First-principles data

Calculations on MnFeSi (P3m1) with r²SCAN yield a total spin moment of 1.00 μB per formula unit.